Computed values

1. CsGeLuO$_4$ in Pna2$_1$, no. 33: r2SCAN mass per unit volume 5.10 g/cm3, energy relative to the most stable decomposition products 72 meV/atom, E$_{coh}$ 5.44 eV per atom
2. Fe5F14 in C2: r²SCAN+U mass per unit volume 3.29 g/cm3, energy relative to the most stable decomposition products 42 meV/atom
3. BeLiP in P4/nmm, no. 129: r²SCAN+rVV10 mass per unit volume 2.01 g/cm3, energy relative to the most stable decomposition products -127 meV/atom, E$_{coh}$ 3.68 eV per atom [measured: density 1.98 g/cm³ (anti-PbFCl type)]
4. SbTe$_3$ in R$\bar{3}$m, no. 166: r²SCAN+rVV10 mass per unit volume 6.31 g/cm3, energy relative to the most stable decomposition products 24 meV/atom, E$_{coh}$ 2.61 eV per atom
5. CrO$_6$SbSn in P4$_2$nm, no. 102: r²SCAN+U mass per unit volume 6.38 g/cm3, energy relative to the most stable decomposition products -4 meV/atom
6. Nd2SiO4S in P2/c: PBE mass per unit volume 5.39 g/cm3, energy relative to the most stable decomposition products -8 meV/atom
7. Cu$_2$O$_4$V in I4$_1$/amd, no. 141: r2SCAN mass per unit volume 5.13 g/cm3, energy relative to the most stable decomposition products -1 meV/atom, E$_{coh}$ 5.00 eV per atom
8. OSn in Pmn2$_1$, no. 31: r²SCAN+rVV10 mass per unit volume 5.88 g/cm3, energy relative to the most stable decomposition products 130 meV/atom, E$_{coh}$ 4.49 eV per atom [measured: OSn (P4/nmm): cohesive energy 837.1 kJ/mol (atomisation enthalpy at 298 K); OSn (tP4, P4/nmm): density 6.45 g/cm³]
9. Na$_2$O$_3$Sr$_2$ in R$\bar{3}$m, no. 166: r²SCAN+rVV10 mass per unit volume 4.13 g/cm3, energy relative to the most stable decomposition products 16 meV/atom, E$_{coh}$ 4.42 eV per atom
10. Cs$_4$H$_2$Mo$_3$O$_{12}$ in P$\bar{1}$, no. 2: r2SCAN mass per unit volume 4.00 g/cm3, energy relative to the most stable decomposition products 21 meV/atom, E$_{coh}$ 4.85 eV per atom
11. GdISe in Pmmn, no. 59: r²SCAN+rVV10 mass per unit volume 5.59 g/cm3, energy relative to the most stable decomposition products 7 meV/atom, E$_{coh}$ 4.72 eV per atom
12. LiCaBO3 in P-6: r2SCAN mass per unit volume 2.65 g/cm3, energy relative to the most stable decomposition products 19 meV/atom, E$_{coh}$ 5.92 eV per atom
13. Al$_6$NbTi in Cmmm, no. 65: r2SCAN mass per unit volume 4.00 g/cm3, E$_{coh}$ 4.54 eV per atom, DOS at the Fermi level 0.28 per eV per atom
14. La$_3$O$_7$Sb in Cmcm, no. 63: r2SCAN mass per unit volume 6.53 g/cm3, energy relative to the most stable decomposition products -77 meV/atom, E$_{coh}$ 6.27 eV per atom
15. C$_2$Nb$_3$Sn$_2$Zr in P3m1, no. 156: PBEsol mass per unit volume 8.21 g/cm3, DOS at the Fermi level 0.52 per eV per atom
16. La$_3$N$_7$Re$_2$ in I4/mmm, no. 139: r2SCAN mass per unit volume 8.53 g/cm3, energy relative to the most stable decomposition products 346 meV/atom, E$_{coh}$ 5.78 eV per atom, DOS at the Fermi level 0.30 per eV per atom